Computed values

Formula & Space group & Theory & Result \\
\hline
MgO & R3m & rigid-ion Morse (force field) & unit cell volume (hexagonal axes, Z = 9) 218.0 Å³ \\
AlCdIn$_{3}$MgO$_{8}$ & R3m & DFT (PBEsol) & unit cell volume (hexagonal axes) 526.9 Å³; number of formula units Z 3 \\
MgCdHg2Se4 & Pmm2 & DFT (PBE) & conventional cell volume 235.6 Å³; number of formula units Z 1 \\
H$_{6}$RhSc & R$\bar{3}$m & DFT (PBEsol) & cell volume (hexagonal axes, 24 atoms) 168.9 Å³ \\
Cr$_{2}$Te$_{4}$Zr & C2/m & r²SCAN+rVV10 & conventional cell volume (Z = 2) 368.1 Å³ \\
Pd2Ni2Zn3 & R-3m & r²SCAN+rVV10 & unit cell volume (hexagonal axes) 265.8 Å³; number of atoms in the cell 21 \\
CaF$_{6}$Fe$_{2}$ & C2/m & r²SCAN+U & unit cell volume 242.3 Å³; number of formula units Z 2 \\
Pb$_{2}$SrTe$_{3}$ & P$\bar{3}$m1 & HSE06 hybrid DFT & unit cell volume 214.2 Å³; number of formula units Z 1; volume per atom 35.70 Å³ \\
Au$_{3}$Ca & Pmmn & r2SCAN meta-GGA & unit cell volume 157.8 Å³; number of formula units Z 2; volume per atom 19.72 Å³ \\
Ag$_{4}$Au$_{4}$Ge & I4/mmm & MS-B86bl & unit cell volume 307.5 Å³; number of formula units Z 2 \\
Li$_{2}$NbO$_{6}$Os & R3 & MACE-MPA-0 (machine-learned potential) & volume of the conventional unit cell (hexagonal axes) 323.4 Å³; number of formula units Z 3; volume per atom 10.78 Å³ \\
BePd$_{3}$Sc & Pm$\bar{3}$m & r2SCAN meta-GGA & volume of the unit cell (5 atoms) 76.05 Å³; volume per atom 15.21 Å³ \\
NaSbTe$_{2}$ & R$\bar{3}$m & r2SCAN meta-GGA & cell volume (hexagonal axes, 12 atoms) 380.3 Å³ \\
PdPt4Te8 & R-3m & r²SCAN+rVV10 & volume of the conventional unit cell (hexagonal axes, 39 atoms) 1016 Å³ \\
CuGdO$_{2}$ & P6$_{3}$/mmc & DFT (PBEsol) & volume of the conventional unit cell (8 atoms) 125.5 Å³ \\
Cd$_{4}$HgSTe$_{4}$ & R3m & PET-OMAD-S (machine-learned potential) & unit cell volume (hexagonal axes, 30 atoms) 968.8 Å³; volume per atom 32.29 Å³ \\
Au$_{4}$ScZr$_{3}$ & I4mm & MACE-MPA-0 (machine-learned potential) & unit cell volume 319.2 Å³; number of formula units Z 2; volume per atom 19.95 Å³ \\
CrMn3Ge & Cm & r2SCAN meta-GGA & unit cell volume (10 atoms) 143.1 Å³; volume per atom 14.31 Å³ \\
B$_{2}$SiTi$_{3}$ & P6$_{3}$/mmc & DFT (PBE) & unit cell volume 157.9 Å³; number of atoms in the cell 12 \\
F$_{8}$O$_{5}$S$_{4}$ & P1 & r²SCAN+D4 & unit-cell volume (17 atoms) 254.8 Å³ \\
Cl$_{5}$CuRb$_{2}$Sr & Cmc2$_{1}$ & r²SCAN+rVV10 & cell volume V 1026 Å³; number of atoms in the cell 36 \\
rock-salt MgSe & Fm-3m & DFT (PBEsol) & volume of the conventional unit cell (Z = 4) 161.7 Å³ \\
CsEuBr2Cl & Pnma & r²SCAN+rVV10 & conventional cell volume 747.4 Å³; number of atoms in the cell 20; volume per atom 37.37 Å³ \\
Sr2OS & R-3m & PBE+D3(BJ) & volume of the unit cell (hexagonal axes) 260.5 Å³; number of formula units Z 3; volume per atom 21.71 Å³ \\